Computed values

C2/m TaSb2(10-1) on C2/m NbSb2(10-1), fit 3 by r²SCAN+rVV10 → work of separation 2.25 J/m², shortest distance across 2.90 Å, contact potential 0.0140 eV
TiN(001) on TiO2-ended BaTiO3(001) (cubic perovskite structure) by r²SCAN+rVV10 (remark: this method failed a lab check: a work of adhesion's change between two substrates) → work of separation 1.74 J/m², work of adhesion (at most twice the metal's surface energy) 1.74 J/m², contact angle 91.4 degrees